Calculated properties

Se4SnZr (P21/m, no. 11), Bi_{Sn} center, 1 out of 6 by SOGGA → calculated width of the largest electronic gap close to EF 0.381 eV, calculated E_gap (HOMO-LUMO) 0.000 eV
gallia (P63/mmc, no. 194), neutral F_{i} center, supercell of 40 atoms by PBEsol (remark: doubtful) → calculated width of the largest electronic gap close to EF 1.772 eV [experimental value: undoped Ga2O3 (C2/m): band gap = 4.85 eV (300 K)]